Calculated properties

formula, symmetry, functional, remark, result
rhombohedral Li3Ta3O8, R-3m, r2SCAN meta-GGA, -, "unit cell volume (hexagonal axes, 42 atoms) 470.4 Å³"
La3Al15Ge5O37, Cc, r2SCAN meta-GGA, doubtful: the cell isn't fully relaxed, unit cell volume (240 atoms) 2465 Å³
SrPd3, Pm-3m, r2SCAN meta-GGA, -, volume of the conventional unit cell (4 atoms) 74.44 Å³
SrSeO4, Cmce, r2SCAN meta-GGA, -, unit-cell volume 748.3 Å³; number of formula units Z 8
trigonal In2AlAs3, P3m1, PET-MAD-S 1.6 (machine-learned potential), -, unit cell volume (6 atoms) 159.0 Å³; volume per atom 26.51 Å³
hexagonal HfZrInC, P-6m2, r2SCAN meta-GGA, -, conventional cell volume (8 atoms) 143.9 Å³
tetragonal ScTiPt2, P4/mmm, PET-OMat-S (machine-learned potential), -, unit cell volume (Z = 1) 68.72 Å³
rhombohedral In2NSb, R3m, DFT (PBEsol), -, "unit cell volume (hexagonal axes, 12 atoms) 282.3 Å³"
Cu2PbSeS2, Cc, r2SCAN meta-GGA, -, cell volume (Z = 4) 532.5 Å³
trigonal BaTiRuO6, P-31m, SevenNet-0 (machine-learned potential), -, cell volume 278.7 Å³; number of formula units Z 2
tetragonal B4P2NSb, P-4m2, HISS, -, cell volume V (Z = 1) 90.34 Å³
monoclinic Mn2AlSb, P2_1, DFT (PBE), -, volume of the conventional unit cell (8 atoms) 121.8 Å³
rhombohedral Nb3Mo4, R3m, MACE-MPA-0 (machine-learned potential), -, "cell volume V (hexagonal axes, 21 atoms) 350.1 Å³"
Nb2TaVC4, R-3m, r2SCAN meta-GGA, -, volume of the unit cell (hexagonal axes) 255.8 Å³; number of atoms in the cell 24
tetragonal LaNiB, P4/nmm, r2SCAN meta-GGA, -, unit cell volume (Z = 2) 110.8 Å³
rhombohedral Na4Ni3TeO8, R-3m, r2SCAN meta-GGA, -, "volume of the unit cell (hexagonal axes, 48 atoms) 514.6 Å³"